crystal, space group, system, functional, adsorption energy of intact NH3 (r²SCAN) [eV]
Pr3Cu4Sn4 (011), Immm, -, r²SCAN, -0.99
CeCu2Ge2, I4/mmm, (103) surface, r²SCAN, -0.88
ThMgPb, I4/mmm, (001) surface, r²SCAN, -0.94